Simulation summary

TlBr₂I [C2/m, monoclinic] / LDA / cell volume V: 259.3 Å³ / number of atoms in the cell: 8
LuScAu₂O₆ [P2/m, monoclinic] / HSE06 / cell volume V (10 atoms): 134.0 Å³ / volume per atom: 13.40 Å³
hcp iridium / MEAM (force field) / cell volume V (2 atoms): 28.34 Å³
rocksalt niobium monocarbide / PBEsol / cell volume V: 88.11 Å³ / number of formula units Z: 4
HoRuSi₂ [P2₁/m, monoclinic] / r2SCAN / cell volume V: 139.4 Å³ / number of formula units Z: 2
Cs3Rb3H3BrCl2 [Cm] / vdW-DF3-opt1 / cell volume V (Z = 2): 802.0 Å³ / volume per atom: 33.42 Å³
Ag₅Cu [Amm2, orthorhombic] / HISS / cell volume V: 203.4 Å³ / number of atoms in the cell: 12 / volume per atom: 16.95 Å³
Au₃Cu₃Bi₂ [Amm2, orthorhombic] / LDA / cell volume V (16 atoms): 284.6 Å³
Ba₂Fe₁₁Ge₂O₂₂ [P3̄m1, trigonal] / r2SCAN+U / cell volume V: 425.5 Å³ / number of formula units Z: 1
B-tantala / HSE06 / cell volume V (Z = 4): 336.3 Å³
PdSi [P4/nmm] / PET-OMat-S (machine-learned potential) / cell volume V: 57.75 Å³ / number of formula units Z: 2 / volume per atom: 14.44 Å³
Sn2Pb2P2BrCl [P2/m] / PBEsol / cell volume V: 213.6 Å³ / number of formula units Z: 1 / volume per atom: 26.69 Å³
Cu2AlInO4 [P2/m] / PBEsol / cell volume V: 93.74 Å³ / number of formula units Z: 1 / volume per atom: 11.72 Å³
Rh₃Al [P6₃/mmc, hexagonal] / PBEsol / cell volume V: 108.1 Å³ / number of formula units Z: 2 / volume per atom: 13.51 Å³
SrPd2Sn2 [P4/nmm] / r2SCAN / cell volume V: 232.6 Å³ / number of formula units Z: 2
NbSn₂S₆ [R3̄, rhombohedral] / rVV10 / cell volume V (hexagonal axes, 27 atoms): 624.5 Å³
Ti₂SiGe₃ [Pm, monoclinic] / PBEsol / cell volume V: 91.44 Å³ / number of formula units Z: 1
LaGa₂ [P6/mmm, hexagonal] / PET-MAD-S 1.6 (machine-learned potential) / cell volume V: 71.00 Å³ / number of formula units Z: 1 / volume per atom: 23.67 Å³
RbKCrS3 [C2/c] / r2SCAN+rVV10 / cell volume V (Z = 4): 630.5 Å³ / volume per atom: 26.27 Å³
Mn₃Ir [I4/mmm, tetragonal] / PBEsol / cell volume V: 182.3 Å³ / number of atoms in the cell: 16
Lu₂TiO₅ [Cmcm, orthorhombic] / PET-OMat-S (machine-learned potential) / cell volume V: 447.7 Å³ / number of atoms in the cell: 32
Cr2Rh3Pt4 [C2/m] / r2SCAN (remark: not the ground state; doubtful) / cell volume V: 259.4 Å³ / number of formula units Z: 2
PdNiSi₄ [R3̄m, rhombohedral] / PET-OMat-S (machine-learned potential) (remark: doubtful: it relaxed to a cell whose proportions differ from the given one's by over 8%) / cell volume V (hexagonal axes): 267.1 Å³ / number of formula units Z: 3 / volume per atom: 14.84 Å³
CrCuSe₄ [P2/m, monoclinic] / MACE-MPA-0 (machine-learned potential) / cell volume V: 131.7 Å³ / number of atoms in the cell: 6 / volume per atom: 21.96 Å³